{"compound": "trigonal Ba3MnGe2O8", "space_group": "P-3m1", "method": "r2SCAN+U", "Weiss temperature [K]": -19}
{"compound": "monoclinic RbWCl6", "space_group": "C2/c", "method": "r2SCAN+U+rVV10", "Weiss temperature [K]": -1.6}
{"compound": "tetragonal PdCrTaO6", "space_group": "P42nm", "method": "r2SCAN+U", "Weiss temperature [K]": -69}
{"compound": "BaMgVF6", "space_group": "P-31c", "method": "r2SCAN+U", "Weiss temperature [K]": -0.85}
{"compound": "orthorhombic TiCoPtCu", "space_group": "Pmmm", "method": "r2SCAN", "remark": "The state that began with all its spins parallel has lost its moments, and lies 12 meV per spin above this order in r2SCAN, which is far less than parallel spins do in the model. So its spins don't follow the model, and none of these values can be relied on", "Weiss temperature [K]": -202, "spin wave (SW) bandwidth W_SW [meV]": 139, "maximum spin wave speed c_max [km s⁻¹]": 69}
{"compound": "VOF", "space_group": "P21/c", "method": "r2SCAN+U", "Weiss temperature [K]": -44, "lab value": "VOF (rutile, P42/mnm): Curie-Weiss temperature -10 K"}
{"compound": "rhombohedral GaAl2VO6", "space_group": "R3", "method": "r2SCAN+U", "Weiss temperature [K]": -16}
{"compound": "monoclinic FeTe2O5Cl", "space_group": "P21/c", "method": "r2SCAN+U+rVV10", "Weiss temperature [K]": -79}
{"compound": "trigonal SnVSbO6", "space_group": "P-31c", "method": "r2SCAN+U", "Weiss temperature [K]": -41}
{"compound": "CsCrP2OS6", "space_group": "C2", "method": "r2SCAN+rVV10", "Weiss temperature [K]": 12}
{"compound": "tetragonal Mn5Si3O12", "space_group": "I41/a", "method": "r2SCAN+U", "Weiss temperature [K]": 31}
{"compound": "orthorhombic Ba2Y2CuPtO8", "space_group": "Pnma", "method": "r2SCAN+U", "Weiss temperature [K]": 1.6}
{"compound": "cubic double perovskite Ba2ScOsO6", "method": "r2SCAN", "Weiss temperature [K]": -476}
{"compound": "NiSeO3·2H2O", "space_group": "P21/c", "method": "r2SCAN+U", "Weiss temperature [K]": -15}
{"compound": "triclinic Ag3AuIn3O8", "space_group": "P-1", "method": "r2SCAN", "Weiss temperature [K]": -86}
{"compound": "trigonal TlBiMnF6", "space_group": "P-31c", "method": "r2SCAN+U", "Weiss temperature [K]": -1.3}
{"compound": "KAgTcCl6", "space_group": "P-31c", "method": "r2SCAN+rVV10", "Weiss temperature [K]": -37}
{"compound": "spinel ZnCr2S4", "space_group": "Fd-3m", "method": "r2SCAN", "Weiss temperature [K]": 98, "lab value": "Curie-Weiss temperature 18 K"}
{"compound": "monoclinic GdSbAt6", "space_group": "C2", "method": "r2SCAN+rVV10", "Weiss temperature [K]": -1.2}
{"compound": "triclinic Gd2ZnPo2O6(SO4)2", "space_group": "P-1", "method": "r2SCAN", "Weiss temperature [K]": -1.6}
{"compound": "MnTa2O6", "space_group": "P42/mnm", "method": "r2SCAN+U", "Weiss temperature [K]": -18, "lab value": "MnTa2O6 (Pbcn): Curie-Weiss temperature -22 K (ceramic, Curie-Weiss fit 90-300 K)"}
{"compound": "rhombohedral Ag7MgF12", "space_group": "R-3", "method": "r2SCAN", "Weiss temperature [K]": 148}
{"compound": "triclinic AgCdF6", "space_group": "P-1", "method": "r2SCAN", "remark": "Some of its fitted couplings may be false, so none of these values can be relied on", "Weiss temperature [K]": -14}
{"compound": "wurtzite MnSe", "method": "r2SCAN", "Weiss temperature [K]": -652, "lab value": "MnSe (α, Fm-3m): Curie-Weiss temperature -361 K (magnetic susceptibility)"}
{"compound": "trigonal VBr2", "space_group": "P-3m1", "method": "r2SCAN+U+rVV10", "Weiss temperature [K]": -123, "lab value": "Curie-Weiss temperature -335 K (CdI2 type, from high-temperature susceptibility, magnetic susceptibility)"}
{"compound": "TlSrFeCl5", "space_group": "C2/c", "method": "r2SCAN+U+rVV10", "Weiss temperature [K]": -0.94}
{"compound": "monoclinic MnH2I2", "space_group": "C2/m", "method": "r2SCAN+U+rVV10", "Weiss temperature [K]": 9.7}
{"compound": "triclinic C22H34Co2N2O20", "space_group": "P-1", "method": "r2SCAN+rVV10", "Weiss temperature [K]": -0.24}
{"compound": "triclinic Li2V2F7", "space_group": "P-1", "method": "r2SCAN+U", "remark": "Some of its fitted couplings may be false, so none of these values can be relied on", "Weiss temperature [K]": 53}
{"compound": "monoclinic Li2Co3F8", "space_group": "C2/m", "method": "r2SCAN+U", "Weiss temperature [K]": 36}
{"compound": "monoclinic Y2AlVO6", "space_group": "P21/c", "method": "r2SCAN+U", "Weiss temperature [K]": 0.29}
{"compound": "Sr2Co(PO4)2", "space_group": "P21/c", "method": "r2SCAN+U", "Weiss temperature [K]": -1.4}